Calculated properties

Ca5SiO4(PO4)2 in P212121
functional: r2SCAN shifted to the HSE06 gap
refractive index at 589 nm (along a): 1.66
refractive index at 589 nm (along b): 1.66
refractive index at 589 nm (along c): 1.67
measured: Ca5SiO4(PO4)2 (Pnma): refractive index 1.632 (at 589 nm, least principal value)

Sr3Mn2TaO9 in P-3m1
functional: r2SCAN+U shifted to the HSE06 gap
refractive index at 589 nm (across c): 2.78
refractive index at 589 nm (along c): 2.56

CaZnBr4 in Cmcm
functional: r2SCAN+rVV10 shifted to the HSE06 gap
refractive index at 589 nm (along a): 1.84
refractive index at 589 nm (along b): 1.86
refractive index at 589 nm (along c): 1.89

francium scandium fluoride Fr₂ScF₅ in P4/mmm, No. 123
functional: r2SCAN shifted to the HSE06 gap with spin–orbit coupling
refractive index at 589 nm (across c): 1.51
refractive index at 589 nm (along c): 1.50

Lu₂Ba₃O₅F₂ in I4/mmm, No. 139
functional: r2SCAN shifted to the HSE06 gap
refractive index at 589 nm (across c): 1.86
refractive index at 589 nm (along c): 1.85

Be₂RbAsH₂ in Cmcm, No. 63
functional: r2SCAN shifted to the HSE06 gap
refractive index at 589 nm (along a): 2.11
refractive index at 589 nm (along b): 2.27
refractive index at 589 nm (along c): 2.23

lithium molybdenum oxide LiMo₃O₈ in C2/m, No. 12
functional: r2SCAN+U shifted to the HSE06 gap
refractive index at 589 nm (nearly perpendicular to the ab plane): 2.31
refractive index at 589 nm (at 7° from b): 2.40
refractive index at 589 nm (at 10° from a): 2.47

Ba₈Sb₄H₂O in I4/mmm, No. 139
functional: r2SCAN+rVV10 shifted to the HSE06 gap
refractive index at 589 nm (across c): 3.36
refractive index at 589 nm (along c): 3.79

YBr (yttrium monobromide) in R-3m, No. 166
functional: r2SCAN+rVV10 shifted to the HSE06 gap
refractive index at 589 nm (across c): 3.23
refractive index at 589 nm (along c): 4.77

Cd₂Na₃SbO₆ in C2/m, No. 12
functional: r2SCAN shifted to the HSE06 gap
refractive index at 589 nm (perpendicular to the ab plane): 1.84
refractive index at 589 nm (along a): 1.92
refractive index at 589 nm (along b): 1.92

magnesium nickel oxide Mg₂NiO₄ in Imma, No. 74
functional: r2SCAN+U shifted to the HSE06 gap
refractive index at 589 nm (along a): 2.62
refractive index at 589 nm (along b): 2.31
refractive index at 589 nm (along c): 2.51

cesium aluminum telluride Cs₃AlTe₃ in P2₁/c, No. 14
functional: r2SCAN+rVV10 shifted to the HSE06 gap
refractive index at 589 nm (along b): 2.22
refractive index at 589 nm (nearly perpendicular to the bc plane): 2.24
refractive index at 589 nm (at 3° from c): 2.28

sodium strontium iodide NaSrI₃ in P-6, No. 174
functional: r2SCAN+rVV10 shifted to the HSE06 gap
refractive index at 589 nm (across c): 1.86
refractive index at 589 nm (along c): 1.93

KTlS₂H₂ in I4/m, No. 87
functional: r2SCAN shifted to the HSE06 gap
refractive index at 589 nm (across c): 2.34
refractive index at 589 nm (along c): 2.30

C₁₀H₁₁NO₃S in P-1, No. 2
functional: r2SCAN+rVV10 shifted to the HSE06 gap
refractive index at 589 nm (nearly perpendicular to the bc plane): 1.58
refractive index at 589 nm (at 20° from c): 1.91
refractive index at 589 nm (at 10° from b): 1.94

ordered InI₀.₂Br₀.₈ in C2/m, No. 12
functional: r2SCAN+rVV10 shifted to the HSE06 gap
refractive index at 589 nm (at 45° from c): 3.17
refractive index at 589 nm (at 20° from a): 3.39
refractive index at 589 nm (along b): 3.50

cesium niobium indium arsenide Cs₇NbIn₃As₅ in P-1, No. 2
functional: r2SCAN+rVV10 shifted to the HSE06 gap
refractive index at 589 nm (at 41° from b): 3.00
refractive index at 589 nm (at 40° from c): 3.13
refractive index at 589 nm (at 43° from a): 3.72

InB₃NP₃ in Pm, No. 6, external pressure of 6 GPa
functional: SOGGA
remark: doubtful
refractive index at 589 nm: 3.501
extinction coefficient at 589 nm: 2.083

KGdTe4 in P4/nbm
functional: r2SCAN+rVV10 shifted to the HSE06 gap
refractive index at 589 nm (across c): 4.61
refractive index at 589 nm (along c): 2.53

lithium gallium aluminum oxide Li₂GaAlO₄ in Pmn2₁, No. 31
functional: r2SCAN shifted to the HSE06 gap
refractive index at 589 nm (along a): 1.68
refractive index at 589 nm (along b): 1.67
refractive index at 589 nm (along c): 1.68

C24H28N2 in P-1
functional: r2SCAN+rVV10 shifted to the HSE06 gap
refractive index at 589 nm (at 48° from a): 1.60
refractive index at 589 nm (at 43° from a): 2.07
refractive index at 589 nm (at 24° from c): 2.19

cesium lithium lead chloride CsLiPbCl₄ in P2₁/m, No. 11
functional: r2SCAN+rVV10 shifted to the HSE06 gap
refractive index at 589 nm (along b): 1.85
refractive index at 589 nm (nearly perpendicular to the bc plane): 1.88
refractive index at 589 nm (at 8° from c): 1.93

C₂₂H₂₀Ag₂F₆N₄O₆S₂ in P-1, No. 2
functional: r2SCAN+rVV10 shifted to the HSE06 gap
refractive index at 589 nm (at 36° from c): 1.59
refractive index at 589 nm (at 12° from a): 1.74
refractive index at 589 nm (at 54° from c): 1.92

LiPdGaF6 in P-31c
functional: r2SCAN shifted to the HSE06 gap
refractive index at 589 nm (across c): 1.58
refractive index at 589 nm (along c): 1.59

Tl₄PoSe₄ in C2/m, No. 12
functional: r2SCAN+rVV10 shifted to the HSE06 gap
refractive index at 589 nm (at 16° from a): 5.38
refractive index at 589 nm (along b): 5.78
refractive index at 589 nm (at 47° from c): 5.95

SrNbO₂N (strontium niobium oxynitride) in I4cm, No. 108
functional: r2SCAN shifted to the HSE06 gap
refractive index at 589 nm (across c): 2.26
refractive index at 589 nm (along c): 2.57

rubidium magnesium vanadium chloride RbMgVCl₆ in C2, No. 5
functional: r2SCAN+U+rVV10 shifted to the HSE06 gap
refractive index at 589 nm (at 23° from c): 1.70
refractive index at 589 nm (at 23° from a): 1.72
refractive index at 589 nm (along b): 1.72

lithium thallium plutonium bromide LiTlPuBr₆ in P-31c, No. 163
functional: r2SCAN+rVV10 shifted to the HSE06 gap
refractive index at 589 nm (across c): 2.16
refractive index at 589 nm (along c): 2.26

BiNiAtO6 in P-31c
functional: r2SCAN+U shifted to the HSE06 gap
refractive index at 589 nm (across c): 2.30
refractive index at 589 nm (along c): 2.33

Cr₂Si₂O₇ in C2/m, No. 12
functional: r2SCAN+U shifted to the HSE06 gap
refractive index at 589 nm (nearly perpendicular to the ab plane): 1.85
refractive index at 589 nm (along b): 1.88
refractive index at 589 nm (at 6° from a): 1.96

barium manganese uranium sulfide Ba₃MnUS₆ in R-3c, No. 167
functional: r2SCAN+rVV10 shifted to the HSE06 gap
refractive index at 589 nm (across c): 2.40
refractive index at 589 nm (along c): 2.81

cerium zirconium sulfide Ce₂ZrS₅ in Pnma, No. 62
functional: r2SCAN shifted to the HSE06 gap
refractive index at 589 nm (along a): 2.92
refractive index at 589 nm (along b): 3.00
refractive index at 589 nm (along c): 2.93